Calculated properties

Compound & Symmetry & Theory & Energy of Mn²⁺'s emission from r2SCAN+U [eV] \\
\hline
tetragonal Al$_2$Ca$_3$O$_6$ & I4/mmm & r2SCAN+U, scaled to measurement & 1.64 \\
La2MgGeO6 & R-3 & r2SCAN+U, scaled to measurement & 1.67 \\